| Formula | Space group | Theory | Result |
|---|---|---|---|
| Mg2TeH2 | I4/mmm | r2SCAN | unit cell volume (Z = 2) 146.5 Å³ |
| Sc5Ga3N8 | P2/m | PBEsol | conventional cell volume 169.1 Å³; number of atoms in the cell 16; volume per atom 10.57 Å³ |
| oP10-iron tetraboride | - | OFR2 | conventional cell volume 71.50 Å³; number of atoms in the cell 10; volume per atom 7.150 Å³ |
| InGaY4As6 | Cm | MACE-MPA-0 (machine-learned potential) | volume of the unit cell 704.1 Å³; number of formula units Z 2 |
| C17H20O2 | P-1 | r2SCAN+rVV10 | unit cell volume (Z = 2) 629.5 Å³ |
| RuCo2PtAl4 | P4/mmm | LDA | cell volume V (Z = 1) 97.96 Å³ |
| NiV2S4 | C2/m | PBE | cell volume V (Z = 2) 207.2 Å³ |
| In2SeS | P-3m1 | PET-OMAD-S+D3(BJ) (machine-learned potential) | volume of the unit cell 208.5 Å³; number of atoms in the cell 8 |
| Cu3AsSeS3 | Cm | r2SCAN | conventional cell volume 302.4 Å³; number of formula units Z 2 |
| BaSrHf2O6 | Imm2 | LDA | unit cell volume 271.2 Å³; number of atoms in the cell 20 |
| Sc4FeAl3 | P4/mmm | PBEsol | unit-cell volume 141.6 Å³; number of formula units Z 1 |
| RuIrP | F-43m | PBEsol | volume of the unit cell 167.3 Å³; number of atoms in the cell 12 |
| W2Mo2C3 | Pmn21 | r2SCAN | volume of the conventional unit cell (14 atoms) 158.3 Å³; volume per atom 11.31 Å³ |
| Mg2(SO4)S | I-42d | r2SCAN+rVV10 | cell volume V 518.4 Å³; number of atoms in the cell 32 |
| HfV2C | P4/nmm | r2SCAN | unit cell volume (Z = 2) 108.3 Å³ |
| KTaO2 | P63/mmc | MACE-MPA-0 (machine-learned potential) | cell volume V (Z = 2) 103.4 Å³ |
| PTO (PbTiO3) | I4/mcm | RPBE | cell volume V (Z = 4) 256.6 Å³ |
| RbIrS2 | R-3m | r2SCAN | unit cell volume (hexagonal axes, 12 atoms) 253.0 Å³ |
| VCo2Si6 | P-3m1 | r2SCAN | unit cell volume 120.8 Å³; number of formula units Z 1; volume per atom 13.42 Å³ |
| Sn2Se3S | R-3m | SevenNet-l3i5 (machine-learned potential) | cell volume (hexagonal axes) 991.3 Å³; number of atoms in the cell 36 |
| double perovskite Sr2InReO6 | - | HSE06 | conventional cell volume (20 atoms) 262.8 Å³ |
| awaruite (Ni3Fe) | - | EAM (force field) | volume of the unit cell 41.47 Å³; number of atoms in the cell 4; volume per atom 10.37 Å³ |
| BaIn4Ge2 | P42/mnm | r2SCAN | volume of the unit cell 378.7 Å³; number of formula units Z 2 |
| InAl3As3Sb | Cm | LDA | volume of the conventional unit cell 404.6 Å³; number of atoms in the cell 16; volume per atom 25.29 Å³ |